First-principles data

r2SCAN predicts that LaIrPdSn2 (P4/nmm) has a formation energy relative to the convex hull of 29 meV/atom, an E_coh of 5.10 eV per atom, a N(E_F) of 0.45 per eV per atom, a bare Sommerfeld coefficient of 5.35 mJ/(mol K²), a theoretical density of 10.1 g cm⁻³ and a spin-orbit-corrected formation energy per atom of -0.753 eV per atom. r2SCAN predicts that Ac2Zr2O7 (Fd-3m) has an isochoric heat capacity C_V at T = 50 K of 44 J/(mol K), an isochoric heat capacity C_V at T = 100 K of 104 J/(mol K), an isochoric heat capacity C_V at T = 200 K of 187 J/(mol K), an isochoric heat capacity C_V at T = 298 K of 224 J/(mol K), an isochoric heat capacity C_V at T = 600 K of 260 J/(mol K) and an isochoric heat capacity C_V at T = 1000 K of 268 J/(mol K). r2SCAN+U gives La2ZnNiO6 (R-3) an isochoric heat capacity C_V at T = 50 K of 34 J/(mol K), an isochoric heat capacity C_V at T = 100 K of 90 J/(mol K), an isochoric heat capacity C_V at T = 200 K of 164 J/(mol K), an isochoric heat capacity C_V at T = 298 K of 200 J/(mol K), an isochoric heat capacity C_V at T = 600 K of 235 J/(mol K) and an isochoric heat capacity C_V at T = 1000 K of 244 J/(mol K). PBEsol+DMFT predicts that ordered BaTa0.5Nb0.5O3 (Fm-3m) has a linear specific heat coefficient γ of 4.480 mJ/(mol K²). PBEsol+DMFT predicts that TaCuCo4 (F-43m) has a linear specific heat coefficient γ of 42.792 mJ/(mol K²). r2SCAN predicts that Cu4AuIn (F-43m) has a formation energy relative to the convex hull of 65 meV/atom, an E_coh of 3.59 eV per atom, a N(E_F) of 0.33 per eV per atom, a bare Sommerfeld coefficient of 4.62 mJ/(mol K²), a theoretical density of 11.18 g cm⁻³ and a spin-orbit-corrected formation energy per atom of -0.031 eV per atom. r2SCAN+rVV10 gives SbAsP2 (Cm) a vibrational entropy S_vib at T = 50 K of 18.0 J/(mol K), a vibrational entropy S_vib at T = 100 K of 47.2 J/(mol K), a vibrational entropy S_vib at T = 200 K of 94.8 J/(mol K), a vibrational entropy S_vib at T = 298 K of 129.2 J/(mol K), a vibrational entropy S_vib at T = 600 K of 195.2 J/(mol K) and a vibrational entropy S_vib at T = 1000 K of 245.2 J/(mol K). r2SCAN predicts that HoCoGe (Pnma) has an isochoric heat capacity C_V at T = 50 K of 23.7 J/(mol K), an isochoric heat capacity C_V at T = 100 K of 51.3 J/(mol K), an isochoric heat capacity C_V at T = 200 K of 67.5 J/(mol K), an isochoric heat capacity C_V at T = 298 K of 71.4 J/(mol K), an isochoric heat capacity C_V at T = 600 K of 74.1 J/(mol K) and an isochoric heat capacity C_V at T = 1000 K of 74.4 J/(mol K).